When In3AsSe2S(010) surface [Pmn2_1, no. 31] (top layer In, then Se, from the bulk band edges) is calculated with hybrid DFT (HSE06), the conduction band minimum below the vacuum level is 5.34 eV.
We ran r2SCAN+rVV10 on the (130) surface of ZrSe3 [Cmcm] (ending in Se over Se (out of ZrSe), Zr (out of ZrSe), Se and Se, from the bulk band edges) and found that its conduction band minimum below the vacuum level is 4.77 eV.